{"formula": "Al₃InN₄", "sg": "No. 6", "case": "+2% biaxial strain in the (010) plane, other dimensions held", "xc": "PET-OMAD-S (machine-learned potential)", "energy difference ΔE with respect to the unstrained lattice [meV/atom]": 11.73, "direction-averaged in-plane stress σ_ip (positive for tension) [GPa]": 7.813}
{"formula": "tetragonal LaVO4", "sg": "I41/amd", "case": "-2% uniaxial strain along [100]", "xc": "SOGGA", "energy difference ΔE with respect to the unstrained lattice [meV/atom]": 3.717, "uniaxial stress (tension positive) [GPa]": -3.850}